BaSn2 in I41/amd
functional: r²SCAN
dip position in the reflection spectrum: 590 nm
reflectance at the dip minimum: 34 %

FrPbSn in P4/nmm
functional: r²SCAN
dip position in the reflection spectrum: 620 nm
reflectance at the dip minimum: 31 %

NiRu5Ga6 in Immm
functional: r²SCAN
dip position in the reflection spectrum: 410 nm
reflectance at the dip minimum: 39 %

Na2Ag2HfTe4 in C2/m
functional: r2SCAN+rVV10
dip position in the reflection spectrum: 400 nm
reflectance at the dip minimum: 26 %

La3Ga2Ge3 in I4cm
functional: r²SCAN
dip position in the reflection spectrum: 630 nm
reflectance at the dip minimum: 49 %

TaNb in Cmmm
functional: r²SCAN
dip position in the reflection spectrum: 570 nm
reflectance at the dip minimum: 44 %

ScRh3Al2 in P-3m1
functional: r²SCAN
dip position in the reflection spectrum: 460 nm
reflectance at the dip minimum: 36 %

LaIrSi in P63/mmc
functional: r²SCAN
dip position in the reflection spectrum: 530 nm
reflectance at the dip minimum: 43 %

LaPt3As in P4/nmm
functional: r²SCAN
dip position in the reflection spectrum: 550 nm
reflectance at the dip minimum: 47 %

La4Ni3Sb8 in I-42m
functional: r2SCAN+rVV10
dip position in the reflection spectrum: 410 nm
reflectance at the dip minimum: 39 %

YHfNi in P4/nmm
functional: r²SCAN
dip position in the reflection spectrum: 520 nm
reflectance at the dip minimum: 44 %

SrScMg2In4 in R-3m
functional: r²SCAN
dip position in the reflection spectrum: 650 nm
reflectance at the dip minimum: 57 %